Simulation summary

At the HSE06 with spin-orbit coupling level, galena (lead monosulfide) in Fm-3m shows an offset of the lowest direct bandgap above the fundamental bandgap (HSE06 hybrid functional with spin–orbit interaction) of 0.00 eV.